DFT results

Formula  Space group  Method  Result
HfNi2Te2  R-3m  r2SCAN  unit cell volume (hexagonal axes, Z = 3) 334.1 Å³
AlGaAsN  P3m1  r2SCAN  volume of the conventional unit cell (4 atoms) 66.25 Å³
Ga2Au2P2SbAs  P2  PBEsol  unit cell volume (8 atoms) 179.9 Å³
CdS  R3m  Stillinger-Weber (force field)  volume of the conventional unit cell (hexagonal axes, 18 atoms) 447.0 Å³; volume per atom 24.83 Å³
Sn2MnLu6  P-62m  r2SCAN  unit cell volume (9 atoms) 234.3 Å³
Ni6MnGe  P4/mmm  r²SCAN+rVV10  unit cell volume (8 atoms) 88.08 Å³
ZrSe2  C2/m  vdW-DF3-opt2  unit cell volume (Z = 4) 255.4 Å³; volume per atom 21.29 Å³
Au2CuSc  Pmmn  r2SCAN  volume of the conventional unit cell 133.3 Å³; number of formula units Z 2; volume per atom 16.66 Å³
Co2ThH2  P6/mmm  r2SCAN  unit cell volume (Z = 1) 55.39 Å³; volume per atom 11.08 Å³
MoWSe4  Pmma  MACE-MPA-0+D3(BJ) (machine-learned potential)  volume of the unit cell 247.2 Å³; number of atoms in the cell 12
C10H13N3O6  P1  r²SCAN+rVV10  unit-cell volume 544.6 Å³; number of atoms in the cell 64
Rb4ZrTiBi4  I222  PET-OMat-S (machine-learned potential)  unit cell volume 907.1 Å³; number of formula units Z 2